First-principles data

Compound  Space group  Functional  Result
monoclinic ScInS2Se  P2/m, #10  GGA-PBEsol  cell volume V (5 atoms) 112.6 Å³
LiH3NBr  P21  r2SCAN+D3(BJ)  cell volume V (12 atoms) 154.4 Å³